First-principles data

Q: What does r2SCAN meta-GGA give for Pt9MnSc2 [P4/mmm]?
A: The normalized volume derivative of the magnetic moment, (V/M)(dM/dV) is 0.55 and the bulk modulus is 220 GPa.

Task: estimate the r2SCAN meta-GGA result for MoCrO3 [R3c].
Answer: formation energy from the elements -2.05 eV/atom

Q: What does HSE06 hybrid DFT give for Na2AuP [Cmcm]?
A: The computed Eg is 0.76 eV.

Task: estimate the r2SCAN meta-GGA result for Bi3Se5O14F [P21].
Answer: largest linear electro-optic coefficient 2.41 pm/V, largest EO figure of merit n³r 18.7 pm/V and highest n³r normalized by the relative permittivity in the field direction 1.19 pm/V

Task: estimate the r2SCAN+rVV10 result for PtLiCl4 [C2/c].
Answer: total magnetic moment per atom 0.00 μ_B/atom

Q: What does HSE06 with spin-orbit coupling give for rhombohedral antimony(III) telluride?
A: The SOC-included electronic gap at the HSE06 level is 0.19 eV, the E_inv (HSE06, negative for inverted bands) is -0.26 eV and the HSE06 topologically non-trivial gap is 0.19 eV.

Q: What does r2SCAN meta-GGA give for Pt2Te [P63/mmc]?
A: The linear strain along a (%) per 1% increase in volume is 0.35 and the percentage lattice strain Δc/c at 1% volume dilatation is 0.30.

Task: estimate the DFT (PBEsol) result for Pb2Zn2SSe3 [P3m1].
Answer: computed Eg 0.54 eV

Q: What does r2SCAN meta-GGA give for Nb3Ta4Ti [Pmmm]?
A: The Fermi-level DOS including spin-orbit effects is 1.36 per eV per atom and the atomization energy per atom with SOC is 6.70 eV/atom.

Q: What does r2SCAN meta-GGA give for V4CuAuC2 [P-6m2]?
A: The bare Drude plasma energy is 4.00 eV, the lowest principal unscreened plasma frequency is 3.81 eV, the position of the lowest plasmon resonance is 12.39 eV, the plasmonic figure of merit −ε′/ε″ at 633 nm is 0.06, the solar absorptance at zero transmittance is 40 % and the luminous transmittance T_lum for a 10 nm thin film is 18 %.

Task: estimate the r2SCAN + spin-orbit coupling result for YAG (Y3Al5O12) [Ia-3d].
Answer: hole-band spin splitting 0.00 meV, valence-band linear Rashba/Dresselhaus spin-splitting coefficient 0.00 eV Å, spin splitting ΔCB 0.00 meV and conduction-band spin-splitting constant α 0.00 eV Å

Task: estimate the sX-LDA result for NiPdSi2 [P4mm].
Answer: near-Fermi-level density of states (DOS, window half-width ≈ 0.2 eV) 0.228 states/eV per atom and Fermi-surface average of vF 9.053 10⁵ m/s